Simulation summary

Compound	Symmetry	System	Method	Remark	Result
Sr3MoO6	P21/c	Nb on Mo's site	HSE06	-	(-1/+1) level relative to the valence band maximum 1.18 eV; (-1/+1) level's depth below the conduction band minimum 2.52 eV
Ir3Pt19Cu2Si12	P-42m	-	r2SCAN	-	cell volume per atom 15.2 Å^3/atom
KHfS₂F	P2₁/m	vacant K site	r2SCAN with HSE06 band edges	further charges may be stable	luminescence band width at 300 K for capture of an electron by the defect with charge 0 0.55 eV
PdAuIn₂	P3̄m1	(0001) plane strained biaxially by -3%	PBEsol	-	minimum optical phonon frequency ω_min at the Γ point (imaginary modes negative) 99.66 cm^-1
La₂U₂S₉	Pmma	-	r2SCAN	-	magnetisation μ0M 0.14 T
V₂IrRh	Cmmm	periodic 2/2 multilayer	PBEsol	-	cell volume per atom 13.3 Å^3/atom
ScMnRh₂	P4/mmm	-	r2SCAN	-	magnetisation μ0M 0.88 T; spin polarization ratio at the Fermi level 4 %
PbTiWO6	P-31c	-	r2SCAN	-	E_f -2.47 eV/atom
Fm-3m Ar(100) on Fm-3m NaF(100)	-	-	r2SCAN+rVV10 with HSE06 band edges	-	valence band offset of Ar with respect to NaF -2.66 eV; conduction band offset of Ar with respect to NaF -1.08 eV
CdZn₄O₅	I4̄m2	In at the Cd position, defect formation energy minimized over growth conditions	r2SCAN with HSE06 band edges	-	formation energy (charge +1, Fermi level at VBM) -1.85 eV; formation energy (charge 0, Fermi level at VBM) 0.01 eV
Bi₂MgPtO₆	P2₁/c	electron carriers	r2SCAN+SOC	-	Seebeck coefficient (1e+18 cm⁻³ doping, 900 K) -716 uV/K; Seebeck coefficient (1e+19 cm⁻³ doping, 900 K) -518 uV/K; Seebeck coefficient (1e+20 cm⁻³ doping, 900 K) -321 uV/K; Seebeck coefficient (1e+21 cm⁻³ doping, 900 K) -137 uV/K
Tl₃NpSb₂Se₆	C2/m	-	r2SCAN+rVV10	-	number of electrons in occupied 6s states per Tl atom 1.9; VBM-referenced center of mass of the occupied Tl 6s partial DOS -5.11 eV; number of electrons in occupied 6p states per Tl atom 1.0; number of electrons in occupied 6d states per Np atom 1.9; number of electrons in occupied 5f states per Np atom 4.2; VBM-referenced center of mass of the occupied Np 5f partial DOS -0.47 eV
Ag₂MgGeTe₄	I4̄2m	absolute temperature 300 K	r2SCAN+rVV10	-	cubic anharmonicity of the forces at classical thermal amplitudes as a percentage of the harmonic term 23; percent of heat-carrying phonon scattering due to four-phonon processes 29; percentage contribution of tunneling to thermal conductivity 12
BaIrZn₃	Imma	-	r2SCAN	-	density of states at the Fermi level 0.37 per eV per atom
YNbCo₄B₄	P4/mmm	-	r2SCAN	-	B0 199 GPa
t-ZrO₂	-	Rh at the Zr position	HSE06	further charges may be stable	(-3/-1) level relative to the valence band maximum 3.63 eV; (-3/-1) level's depth below the conduction band minimum 2.08 eV